Compound & Space group & System & Method & Remark & Result & experiment \\
\hline
germanium/Si1−xGex (x = 0.3125) heterojunction on Si0.78125Ge0.21875(110) & - & - & HSE06 + SOC & - & conduction band discontinuity ΔEc (positive if higher in Si0.6875Ge0.3125) -0.175 eV; valence band discontinuity ΔEv (positive if higher in Ge) 0.742 eV; calculated energy gap of Ge 0.410 eV; calculated energy gap of Si0.6875Ge0.3125 0.978 eV & - \\
WNi12Al3 & No. 123 & - & r2SCAN & - & net magnetization 0.07 μB/atom & - \\
Au4Ge3 & No. 141 & - & r2SCAN & - & net magnetization 0.00 μB/atom & - \\
C & Fd-3m & P on C's site next to interstitial H & r2SCAN & P_C–H_i(+2) is lower with its parts further apart & binding energy of the complex for P_C (q = +1) + H_i (q = +1) -> (P_C–H_i) (q = +2) (> 0 is attractive) -1.18 eV & - \\
Mg(SH)Cl & P63mc & - & r2SCAN+rVV10 shifted to the HSE06 gap & - & n∞ 1.80; optical dielectric constant 3.24; index of refraction at 589 nm 1.83; birefringence Δn at long wavelengths 0.009; birefringence at 589 nm 0.006; Vd 39 & - \\
InVO2 & No. 166 & +4.5% shear strain between [0001] and [1-100] & r2SCAN & - & net magnetization 0.46 μB/atom & - \\
Ca2LaZn2Ge2 & R-3m & - & r2SCAN+rVV10 & - & zz component of the Ca electric-field-gradient tensor in its principal axis system -0.17 ×10²¹ V/m²; EFG asymmetry parameter η at the Ca site 0.00; size of the Ca NMR quadrupolar coupling CQ 0.168 MHz; max. NQR freq. (Ca) 0.036 MHz; zz component of the La electric-field-gradient tensor in its principal axis system 2.98 ×10²¹ V/m²; EFG asymmetry parameter η at the La site 0.00 & - \\
Sr2InZrO6 & P21/c & - & r2SCAN & - & O 2p PDOS per atom integrated over occupied states 5.0; oxygen 2p band centre (filled states only, Fermi level at zero) -1.47 eV & - \\
Ca4SeS5 & Cm & - & HSE06 & - & calculated direct band gap 2.487 eV & - \\
La3YBiSb3 & Amm2 & - & GAM & - & formation energy -0.72 eV atom⁻¹ & - \\
chalcopyrite copper gallium sulfide & - & - & mBJ & - & strong optical absorption onset E_onset at 10 μm⁻¹ 2.662 eV; R at 589 nm 21.95 %; index of refraction at 589 nm 2.758; extinction coefficient κ (λ = 589 nm) 0.114; index of refraction at 193 nm 2.510; extinction coefficient κ (λ = 193 nm) 1.669 & refractive index = 2.67 (chalcopyrite) \\
KAuBr2Cl2 & No. 15 & - & r2SCAN+rVV10 & - & calculated direct band gap with SOC 1.67 eV & - \\